Crystal	Symmetry	Method	Mean plasma frequency [eV]
AcNi2Sn2	Fddd	r2SCAN, from the Fermi surface	3.26